Computed values

compound & space group & case & theory & remark & result \\
\hline
ZnSb2O5 & Pbca & - & r2SCAN & - & formation energy -1.49 eV per atom \\
GaSr3Sb3 & #14 & - & r²SCAN+rVV10 & - & electron density of states mass 1.2 m_e; effective density of conduction states at 300 K 3.1e+19 per cm³; distance to the next conduction band 0.00 eV; hole mass 0.42 m_e; hole density of states mass 0.43 m_e; effective density of valence states at 300 K 7e+18 per cm³ \\
RhCoYSi2 & #119 & - & r2SCAN & - & permittivity at 633 nm (ε1) -3.1; permittivity at 633 nm (ε2) 14 \\
Zn5Ni5Sr2 & #47 & - & r2SCAN & - & formation energy -0.20 eV per atom \\
Sn2ZnCdO6 & #146 & with the lattice vectors of CoZnSn2O6 & MACE-MPA-0 (machine-learned potential) & - & lowest optical phonon at the zone centre (negative if imaginary) 116.7 cm⁻¹ \\
AgRb2BrF3 & #38 & - & r2SCAN & - & electron mass (along b) 8.2 m_e; electron mass (along c) 8.7 m_e \\
ScAgS2 & #164 & V_S center & HSE06 & further charges may be stable & transition level above valence band (+2/0) 1.05 eV; transition level below conduction band (+2/0) 0.89 eV \\
Sc2Ni2O5 & #36 & - & r²SCAN+U & - & density 5.21 g/cm³ \\
TaLaSr2Se6 & #148 & - & PET-OMat-S (machine-learned potential) & - & shear modulus (Hill average) 19.26 GPa; Young's modulus (Hill average) 50.94 GPa; elastic constant C11 81.41 GPa; elastic constant C12 42.07 GPa; elastic constant C13 34.37 GPa; elastic constant C33 56.29 GPa \\
orthorhombic Mo2C(101)/orthorhombic PbZrO3(011) & - & - & r²SCAN+rVV10 with HSE06 band edges & this method failed a lab check: a barrier's change between two metals on one substrate & electron barrier 1.01 eV; hole barrier 2.53 eV \\
Ta3Li2N5(001) surface & #12 & - & r2SCAN & - & work function 3.12 eV \\
MoTl2RbBr8 & #10 & - & r²SCAN+U+rVV10 & - & volume 32.8 Å³ per atom \\
Zr2Cu2GeSiP2 & P-4m2 & - & r2SCAN & - & mean Bader charge (Zr) 1.64 e; mean Bader charge (Cu) 0.17 e; mean Bader charge (Ge) -0.71 e; mean Bader charge (Si) -0.48 e; mean Bader charge (P) -1.21 e \\
Ti4Lu2O11 & #15 & Nb_Ti center, 8f site, fractional coordinates 0.03, 0.48, 0.4 & r²SCAN with HSE06 band edges & - & zero phonon line (hole capture at charge 0) 3.98 eV; relaxation energy (hole capture at charge 0) 0.94 eV; mean phonon energy (hole capture at charge 0) 69 meV; lower bound on the Huang Rhys factor (hole capture at charge 0) 13.6; classical barrier to nonradiative capture (hole capture at charge 0) 2.43 eV; emission peak if radiative (hole capture at charge 0) 3.03 eV \\
Ga3Cu3Te4Se2 & #5 & Co_Cu center, Wyck. 4c, x/a = 0.13, y/b = 0.51, z/c = 0.38 & r²SCAN+rVV10 with HSE06 band edges & further charges may be stable & emission width at 300 K (electron capture at charge +1) 0.20 eV \\
In6Sc5Y & #71 & - & r2SCAN & - & electrons per atom (filled shells, Y 4d) 2.3; band centre from the Fermi level (filled shells, Y 4d) -1.94 eV; electrons per atom (filled shells, Sc 3d) 1.9; band centre from the Fermi level (filled shells, Sc 3d) -1.40 eV; electrons per atom (filled shells, In 5s) 1.1; band centre from the Fermi level (filled shells, In 5s) -5.89 eV \\
Au3CuTe2 & #166 & - & r²SCAN+rVV10 & - & field gradient Vzz (Cu) -2.22 ×10²¹ V/m²; field gradient's asymmetry (Cu) 0.00; quadrupole coupling size (Cu) 11.8 MHz; highest NQR line (Cu) 5.90 MHz; field gradient Vzz (Te) -0.29 ×10²¹ V/m²; field gradient's asymmetry (Te) 0.00 \\
AgLaC & #12 & - & r2SCAN & - & field gradient Vzz (C) -4.66 ×10²¹ V/m²; field gradient's asymmetry (C) 0.04 \\
AlCaSiN3 & #4 & - & r2SCAN & - & bulk over shear modulus 1.80; longitudinal sound speed 9.88 km/s; transverse sound speed 5.58 km/s; mean sound speed 6.21 km/s; Debye temperature 814 K; minimum lattice thermal conductivity 2.3 W/(m K) \\
TiCu/InAs(110) metal-semiconductor junction & - & - & r²SCAN with HSE06 band edges & this method failed its lab check & electron barrier -0.39 eV; hole barrier 0.64 eV \\
Ir2PdGa3 & P4/mmm & - & r2SCAN & - & width of hyperbolic range 0.00 eV; mean interband ε2 from 800 to 2500 nm 20 \\
Ca2Zr3O8 & C2/m & - & HSE06 & - & calculated band gap 5.41 eV \\
FeSnSbO6 & P42nm & at 300 K & r²SCAN+U & - & median free path (heat carriers) 86 nm; median speed (heat carriers) 3.7 km/s; median lifetime (heat carriers) 18 ps \\
Al2Zn & #164 & - & r2SCAN & - & reflectance (450 nm) 87 %; reflectance (550 nm) 85 %; reflectance (633 nm) 86 %; reflectance (650 nm) 86 % \\